Calculated properties

Within HSE06+D3, BiSeBr [P21/m] is found to have a cell volume V of 196.6 Å³, a number of atoms in the cell of 6 and a volume per atom of 32.76 Å³.

Within DFT-PBE, rhombohedral MgRh2ScY4 [R-3m] is found to have a cell volume V (hexagonal axes, 24 atoms) of 562.4 Å³.

Within DFT-r2SCAN, hexagonal Be2Ta [P6/mmm] is found to have a cell volume V of 34.05 Å³ and a number of atoms in the cell of 3.

Hf2Ti3N4 [P-3m1] was studied in DFT-r2SCAN, where its cell volume V equals 103.1 Å³ and its number of atoms in the cell equals 9.

Within PET-OMat-S (machine-learned potential), cubic CuMoNi2 [Fm-3m] is found to have a cell volume V of 196.3 Å³ and a number of formula units Z of 4.

monoclinic Ca3Ge4La2 [P21/c] was studied in DFT-r2SCAN, where its cell volume V (18 atoms) equals 479.7 Å³ and its volume per atom equals 26.65 Å³.

hexagonal TaTe6TlW2 [P-62m] was studied in r2SCAN+rVV10, where its cell volume V (Z = 1) equals 298.5 Å³.

A15 Nb3Ge [Pm-3n] was studied in RPBE, where its cell volume V equals 140.0 Å³, its number of formula units Z equals 2 and its volume per atom equals 17.50 Å³.

Within r2SCAN+rVV10, cubic Mg2OSc6 [Fm-3m] is found to have a cell volume V of 746.6 Å³ and a number of formula units Z of 4.

Within MACE-MPA-0 (machine-learned potential), tetragonal AgCu2O4P [I-42m] is found to have a cell volume V of 199.8 Å³, a number of formula units Z of 2 and a volume per atom of 12.49 Å³.

Within r2SCAN+rVV10, rhombohedral BiS2SbSe [R3m] is found to have a cell volume V (hexagonal axes, Z = 3) of 393.6 Å³ and a volume per atom of 26.24 Å³.

monoclinic O6OsSb2 [C2/c] was studied in DFT-r2SCAN, where its cell volume V equals 910.1 Å³ and its number of formula units Z equals 8.